First-principles data

NiSe2I2Br4 in P-1, triclinic by r²SCAN+rVV10 → net magnetic moment 0.00 μB per formula unit
Sr2V3O9 in Cc, monoclinic by r²SCAN+U → net magnetic moment 0.00 μB per formula unit
URuSb2 in P4/nmm, tetragonal by r²SCAN (remark: other calculations of this phase find no net moment) → net magnetic moment 2.27 μB per formula unit
GdMgNi4 in F-43m by r²SCAN → net magnetic moment 6.35 μB per formula unit
CrRh3 in Pm-3m, cubic by LDA (VWN) (remark: other calculations of this phase find no net moment) → net magnetic moment 1.13 μB per formula unit
CuSnO3 in R-3 by HSE (remark: not the ground state) → net magnetic moment 0.00 μB per formula unit
YPaO4 in P4/mmm, tetragonal by r²SCAN → net magnetic moment 0.00 μB per formula unit
LiYb2In3 in P3m1 by r²SCAN → net magnetic moment 0.00 μB per formula unit
Y4CuI5 in C2/m by HSE → net magnetic moment 0.00 μB per formula unit
Y7In3N2 in Cmmm, orthorhombic by r²SCAN+rVV10 → net magnetic moment 0.00 μB per formula unit
Sc4RhSn4 in C2/m, monoclinic by r²SCAN → net magnetic moment 0.00 μB per formula unit
MgAl2O4 in Cmcm by r²SCAN → net magnetic moment 0.00 μB per formula unit
rock-salt MnSe by AM05 (remark: not the ground state) → net magnetic moment 4.64 μB per formula unit
CoNiAl2 in P4/mmm, tetragonal by HSE → net magnetic moment 1.20 μB per formula unit
GaTeI in Pnma, orthorhombic by r²SCAN+D4 → net magnetic moment 0.00 μB per formula unit
Y11Ge10 in I4/mmm, tetragonal by r²SCAN → net magnetic moment 0.00 μB per formula unit
SrCaCu in Cmcm, orthorhombic by r²SCAN → net magnetic moment 0.00 μB per formula unit
Mn2NbVO8 in P2/m, monoclinic by HSE (remark: another spin order may be lower) → net magnetic moment 8.00 μB per formula unit
TaCo5 in Cmmm, orthorhombic by SCAN+rVV10 → net magnetic moment 6.57 μB per formula unit
Co5IrCu2Al6 in Pm, monoclinic by r²SCAN (remark: another spin order may be lower) → net magnetic moment 7.42 μB per formula unit
Mn2SiF8 in C2/m, monoclinic by r²SCAN+U → net magnetic moment 0.00 μB per formula unit
Ni3O2(PO4) in P-3m1, trigonal by GGA-PBE → net magnetic moment 0.07 μB per formula unit
La2Ir5B4 in Fmmm, orthorhombic by r²SCAN → net magnetic moment 0.00 μB per formula unit
Mn2Ni3Zn in P-3m1, trigonal by GGA-PBEsol (remark: another spin order may be lower) → net magnetic moment 8.59 μB per formula unit